[r²SCAN+rVV10] C25H31O2Rh in P1: C45 = -0.8 GPa, C46 = 1.2 GPa, C56 = 0.8 GPa
[r²SCAN] W5NbTa6 in Immm: C11 = 325 GPa, C12 = 193 GPa, C13 = 216 GPa, C22 = 351 GPa, C23 = 188 GPa, C33 = 327 GPa